Calculated properties

1. Sc2Ti2Cu2C3 in P-3m1: r2SCAN unit cell volume (Z = 1) 115.4 Å³, volume per atom 12.82 Å³
2. monoclinic Ba2MgGa3 in #8: r2SCAN unit cell volume (Z = 2) 332.3 Å³
3. orthorhombic TiMoSi4 in #38: PBEsol unit cell volume (Z = 2) 166.1 Å³, volume per atom 13.84 Å³
4. monoclinic FeIrPtNi in #10: PBEsol (remark: not the ground state) unit cell volume (4 atoms) 52.07 Å³
5. hexagonal RuAl3 in #187: PET-OMat-S (machine-learned potential) cell volume 61.73 Å³, number of formula units Z 1, volume per atom 15.43 Å³
6. trigonal GaAl2BN4 in #156: PET-OMAD-S (machine-learned potential) volume of the unit cell 76.71 Å³, number of atoms in the cell 8
7. kagome-staircase Ni3V2O8: BLYP volume of the conventional unit cell 582.9 Å³, number of formula units Z 4, volume per atom 11.21 Å³
8. Ni2ZrTiO6 in R3: rigid-ion Morse (force field) conventional cell volume (hexagonal axes) 331.4 Å³, number of formula units Z 3, volume per atom 11.05 Å³
9. monoclinic LaAu3Ge in #8: PBEsol volume of the unit cell (Z = 2) 208.9 Å³
10. Ni2GeSi in Pmc21: PET-MAD-S 1.6 (machine-learned potential) unit-cell volume (8 atoms) 101.0 Å³, volume per atom 12.62 Å³
11. orthorhombic MgSO4 in #31: r2SCAN cell volume V (12 atoms) 128.4 Å³
12. MgLi4P2 in P42/mnm: PBEsol unit cell volume 205.0 Å³, number of atoms in the cell 14
13. tetragonal LiC2O2 in #82: r2SCAN unit cell volume (20 atoms) 206.8 Å³
14. GeZrO4 in P-4m2: PBEsol volume of the conventional unit cell (Z = 1) 63.09 Å³
15. Pb2UO5 in P21/c: r²SCAN+rVV10 unit cell volume (Z = 4) 527.7 Å³
16. rhombohedral RbEu(CO3)2 in #148: r2SCAN conventional cell volume (hexagonal axes) 462.0 Å³, number of formula units Z 3
17. Mg4ZnIn4 in I4/mmm: r2SCAN cell volume V 398.2 Å³, number of atoms in the cell 18, volume per atom 22.12 Å³
18. cubic InAl3As4 in #215: PBEsol cell volume V (8 atoms) 192.8 Å³
19. Ta5VPd4 in Cmmm: PBEsol (remark: doubtful: it relaxed to a cell whose proportions differ from the given one's by over 8%) volume of the unit cell 318.9 Å³, number of atoms in the cell 20
20. Sn3Se4 in P21/c: rVV10 volume of the unit cell 392.8 Å³, number of atoms in the cell 14
21. trigonal TiIrAl3 in #156: r2SCAN volume of the conventional unit cell (Z = 1) 84.31 Å³
22. orthorhombic SbGaO3 in #54: PBEsol unit cell volume 265.2 Å³, number of atoms in the cell 20, volume per atom 13.26 Å³
23. Zn2SeIBr in P42mc: HSE06+D3 unit cell volume (Z = 2) 275.2 Å³
24. rhombohedral CuMnInO3 in #160: r²SCAN+U cell volume (hexagonal axes, 18 atoms) 244.6 Å³
25. monoclinic Ti3WO8 in #3: PBEsol unit cell volume 126.0 Å³, number of atoms in the cell 12
26. orthorhombic ZnNbF6 in #62: r2SCAN volume of the conventional unit cell (Z = 4) 370.9 Å³, volume per atom 11.59 Å³
27. tetragonal Mg5CdSn6As12 in #82: r2SCAN cell volume (48 atoms) 1329 Å³
28. triclinic Mn2O2(TeO3) in #2: r²SCAN+U+rVV10 unit-cell volume 209.3 Å³, number of atoms in the cell 16, volume per atom 13.08 Å³
29. rhombohedral ScB in #166: r²SCAN+rVV10 unit cell volume (hexagonal axes, 12 atoms) 164.5 Å³
30. hexagonal BaZrS3 in #194: PET-OMat-S (machine-learned potential) cell volume V 259.8 Å³, number of formula units Z 2, volume per atom 25.98 Å³
31. tetragonal K2PtH4 in #139: PET-OMat-S (machine-learned potential) volume of the conventional unit cell (Z = 2) 262.1 Å³
32. orthorhombic SrNbVO6 in #33: r2SCAN unit cell volume 464.4 Å³, number of atoms in the cell 36